DFT results

| Crystal | Space group | Functional | Result |
|---|---|---|---|
| ordered PtSe0.5Te1.5 | Cm, #8 | MACE-MPA-0 (machine-learned potential) | unit-cell volume 301.5 Å³; number of atoms in the cell 12 |
| PtZn2SrGe | I4mm, #107 | SG4 | unit-cell volume 194.9 Å³; number of formula units Z 2; volume per atom 19.49 Å³ |
| Rh4HfLa2Ge3 | P-4m2, #115 | r²SCAN | unit-cell volume (Z = 1) 192.1 Å³; volume per atom 19.21 Å³ |
| Cd6Se5Te | Cm | LDA | unit-cell volume 678.0 Å³; number of atoms in the cell 24 |
| Al3Co2Si | Pn-3m, #224 | LDA | unit-cell volume 164.9 Å³; number of atoms in the cell 12 |
| Ag2SrTe2 | P-3m1, #164 | rev-vdW-DF2 | unit-cell volume 148.2 Å³; number of atoms in the cell 5; volume per atom 29.64 Å³ |
| CrH2 | R-3m, #166 | HSE06+D3 | unit-cell volume (hexagonal axes, Z = 6) 128.7 Å³ |
| CoFe3 | Cmmm, #65 | GGA-PBEsol | unit-cell volume 87.49 Å³; number of atoms in the cell 8; volume per atom 10.94 Å³ |
| AcSc15Te16 | P-3m1 | r2SCAN+rVV10 | unit-cell volume 841.6 Å³; number of formula units Z 1 |
| cubic InN | - | PBEsol+D3(BJ) | unit-cell volume (Z = 4) 121.3 Å³ |
| Pt8Si2B | C2/m, #12 | r²SCAN | unit-cell volume 333.1 Å³; number of formula units Z 2 |
| ordered Cs0.5K0.5InCl3 | R3, #146 | r2SCAN+D3(BJ)-ATM | unit-cell volume (hexagonal axes) 951.5 Å³; number of atoms in the cell 30 |
| RuNi2Sc8 | C2/m, #12 | r²SCAN | unit-cell volume (Z = 2) 432.1 Å³ |
| BaRuN3 | Cmcm | GGA-PBEsol | unit-cell volume (Z = 4) 313.0 Å³ |
| BiCaSe2Br | C2/m, #12 | MACE-MPA-0+D3(BJ) (machine-learned potential) | unit-cell volume (Z = 4) 585.8 Å³ |
| Cu2Ni3La | P6/mmm, #191 | MACE-MPA-0 (machine-learned potential) | unit-cell volume 89.62 Å³; number of atoms in the cell 6; volume per atom 14.94 Å³ |
| Ag3Cu3Sn2 | Pm | GGA-PBEsol | unit-cell volume (Z = 1) 128.6 Å³ |
| AuTiZr2 | P42/mmc, #131 | PET-MAD-S 1.6 (machine-learned potential) | unit-cell volume (Z = 2) 156.5 Å³ |
| pyrite-type SiN2 | - | optB88-vdW | unit-cell volume (Z = 4) 90.84 Å³ |
| PdLi2F | R-3m, #166 | r²SCAN | unit-cell volume (hexagonal axes) 132.0 Å³; number of atoms in the cell 12 |
| 2H-WS2 | - | rVV10 | unit-cell volume 111.6 Å³; number of atoms in the cell 6; volume per atom 18.60 Å³ |
| WMoO5 | I4mm, #107 | rev-vdW-DF2 | unit-cell volume 248.5 Å³; number of atoms in the cell 14; volume per atom 17.75 Å³ |
| Cr3Cu2SbS8 | R-3m, #166 | SevenNet-0 (machine-learned potential) | unit-cell volume (hexagonal axes, 42 atoms) 762.8 Å³ |
| Rb6Sn2O3Br4 | P-3m1 | r2SCAN+rVV10 | unit-cell volume 440.1 Å³; number of atoms in the cell 15 |
| ScAgF4 | R-3m | GGA-PBE | unit-cell volume (hexagonal axes, Z = 3) 246.5 Å³; volume per atom 13.70 Å³ |
| Sc2SbSe | P4/mmm | rev-vdW-DF2 | unit-cell volume 90.79 Å³; number of formula units Z 1; volume per atom 22.70 Å³ |
| Sn2Ni3Ag2 | Cm, #8 | GGA-PBEsol | unit-cell volume 227.2 Å³; number of formula units Z 2 |
| ordered CdS0.2Se0.6Te0.2 | R3m, #160 | PET-OMAD-S (machine-learned potential) | unit-cell volume (hexagonal axes) 857.0 Å³; number of atoms in the cell 30; volume per atom 28.57 Å³ |
| AlGaPdNi | F-43m, #216 | SevenNet-l3i5 (machine-learned potential) | unit-cell volume (Z = 4) 218.1 Å³; volume per atom 13.63 Å³ |
| SmPdPb | P-62m | GGA-PBE | unit-cell volume 215.6 Å³; number of formula units Z 3; volume per atom 23.96 Å³ |
| K2CO3 | P63/mcm, #193 | HSE | unit-cell volume 183.3 Å³; number of formula units Z 2 |
| Nb3Bi2S6 | P63/mcm, #193 | r2SCAN+rVV10 | unit-cell volume 495.9 Å³; number of formula units Z 2 |